{"compound": "BaSr2Ti3O9", "space_group": "P4/mmm", "method": "PET-OMat-S (machine-learned potential)", "conventional cell volume (Z = 1) [Å³]": 188.2, "volume per atom [Å³]": 12.55}